Simulation summary

crystal & space group & system & functional & remark & result \\
\hline
orthorhombic Y2TiO5 & - & interstitial titanium & r2SCAN with HSE06 band edges & further charges may be stable & luminescence band width at 300 K for capture of an electron by the defect with charge +4 0.63 eV \\
YOF & P21/c & S on F's site & r2SCAN with HSE06 band edges & further charges may be stable & luminescence band width at 300 K for capture of an electron by the defect with charge 0 0.71 eV \\
MgTiIrAl & F-43m & boron on the aluminum site & r2SCAN with HSE06 band edges & - & emission FWHM at 300 K for hole capture in charge state -1 0.31 eV \\
ZnSe2O5 & Pbcn & Cl on O's site, site 4c at 0 0.43 0.25 & r2SCAN with HSE06 band edges & further charges may be stable & emission FWHM at 300 K for hole capture in charge state -1 0.61 eV \\
SrMg2S3 & P-3m1 & vacancy on the magnesium sublattice & r2SCAN with HSE06 band edges & further charges may be stable & luminescence band width at 300 K for capture of an electron by the defect with charge +2 0.69 eV \\
zinc-blende GaN & - & iron on the gallium site & r2SCAN with HSE06 band edges & - & luminescence band width at 300 K for capture of an electron by the defect with charge +1 0.41 eV \\
ordered AlSb0.75As0.25 & P-43m & antimony-on-aluminum antisite & r2SCAN+rVV10 with HSE06 band edges & further charges may be stable & emission FWHM at 300 K for hole capture in charge state 0 0.18 eV \\
AgInS2 & Pna21 & Ni on In's site & r2SCAN with HSE06 band edges & further charges may be stable & emission FWHM at 300 K for hole capture in charge state -1 0.25 eV \\
bixbyite In2O3 & - & vanadium on the indium site, 24d site (0.28, 0, 0.25) & r2SCAN with HSE06 band edges & further charges may be stable & emission FWHM at 300 K for hole capture in charge state +1 0.53 eV \\
CuAlTeS & Cc & S on Te's site & r2SCAN with HSE06 band edges & - & emission FWHM at 300 K for hole capture in charge state -2 0.33 eV \\
TiSn9O20 & C2/m & nitrogen on the oxygen site, atomic position 4i: 0.06, 0, 0.25 & r2SCAN with HSE06 band edges & further charges may be stable & emission FWHM at 300 K for hole capture in charge state -1 0.66 eV \\
SnTe3O8 & Ia-3 & Er on Te's site & r2SCAN with HSE06 band edges & further charges may be stable & luminescence band width at 300 K for capture of an electron by the defect with charge 0 0.70 eV \\
h-BN & - & phosphorus in an interstitial position & DFT-HSE06 & - & emission FWHM at 300 K for hole capture in charge state -1 0.63 eV \\
GaVO4 & C2/m & cobalt on the gallium site & r2SCAN with HSE06 band edges & further charges may be stable & luminescence band width at 300 K for capture of an electron by the defect with charge +1 0.51 eV \\
CaB4S7 & Pmn21 & vacancy on the boron sublattice, Wyckoff site 4b, x = 0.25, y = 0.17, z = 0.39 & r2SCAN with HSE06 band edges & further charges may be stable & luminescence band width at 300 K for capture of an electron by the defect with charge -2 0.40 eV \\
sulvanite Cu3NbTe4 & P-43m & Te vacancy & r2SCAN+rVV10 with HSE06 band edges & - & luminescence band width at 300 K for capture of an electron by the defect with charge +1 0.29 eV \\
Bi3Al5O12 & Ia-3d & interstitial Al & r2SCAN with HSE06 band edges & further charges may be stable & emission FWHM at 300 K for hole capture in charge state +1 0.66 eV \\
As2SeS2 & P21/c & tin on the arsenic site, Wyckoff 4e, x = 0.29, y = 0.67, z = 0.98 & r2SCAN+rVV10 with HSE06 band edges & - & luminescence band width at 300 K for capture of an electron by the defect with charge 0 0.28 eV \\
Ca2ZrTiSi2O10 & P-1 & vacancy on the oxygen sublattice, atomic position 2i: 0.27, 0.39, 0.11 & r2SCAN with HSE06 band edges & further charges may be stable & emission FWHM at 300 K for hole capture in charge state +1 0.75 eV \\
Rb2PtCl6 & Fm-3m & vacancy on the platinum sublattice & r2SCAN+rVV10 with HSE06 band edges & - & emission FWHM at 300 K for hole capture in charge state -1 0.53 eV \\
2H-WS2 & P63/mmc & Cr on W's site & r2SCAN+rVV10 with HSE06 band edges & - & emission FWHM at 300 K for hole capture in charge state -1 0.20 eV \\
YB3O6 & Ibam & F on O's site, site 8j at 0.07 0.16 0 & r2SCAN with HSE06 band edges & - & emission FWHM at 300 K for hole capture in charge state -1 1.12 eV \\
Sr2ZnS3 & Pnma & vacancy on the sulfur sublattice, Wyckoff site 4c, atomic coordinates 0.37, 0.25, 0.57 & r2SCAN with HSE06 band edges & further charges may be stable & emission FWHM at 300 K for hole capture in charge state +1 0.59 eV \\
Rb2Pt3S4 & Fmmm & chlorine on the sulfur site & r2SCAN+rVV10 with HSE06 band edges & - & emission FWHM at 300 K for hole capture in charge state 0 0.38 eV \\
ordered Ge0.5Si0.5S2 & I-4 & sulfur-on-germanium antisite & r2SCAN with HSE06 band edges & - & emission FWHM at 300 K for hole capture in charge state -1 0.50 eV \\
perovskite YGaO3 & Pnma & yttrium-on-gallium antisite & r2SCAN with HSE06 band edges & - & luminescence band width at 300 K for capture of an electron by the defect with charge +1 0.72 eV \\
Ca2NF & Fd-3m & manganese on the calcium site & r2SCAN with HSE06 band edges & - & luminescence band width at 300 K for capture of an electron by the defect with charge +2 0.52 eV \\
Ba2CaF6 & Immm & neodymium on the calcium site & r2SCAN with HSE06 band edges & further charges may be stable & emission FWHM at 300 K for hole capture in charge state 0 0.71 eV \\
Mg3WO6 & R-3 & O vacancy, site 18f at 0.02 0.2 0.4 & r2SCAN with HSE06 band edges & further charges may be stable & emission FWHM at 300 K for hole capture in charge state +1 0.78 eV \\
wadsleyite (Mg2SiO4) & Imma & vacancy on the silicon sublattice & r2SCAN with HSE06 band edges & further charges may be stable & luminescence band width at 300 K for capture of an electron by the defect with charge -3 0.78 eV \\
α-Ga4GeO8 & C2/m & nitrogen on the oxygen site, atomic position 4i: 0.11, 0, 0.7 & r2SCAN with HSE06 band edges & - & emission FWHM at 300 K for hole capture in charge state -1 0.63 eV \\
chalcopyrite LiAlTe2 & - & aluminum-on-lithium antisite & r2SCAN+rVV10 with HSE06 band edges & - & emission FWHM at 300 K for hole capture in charge state +1 0.40 eV \\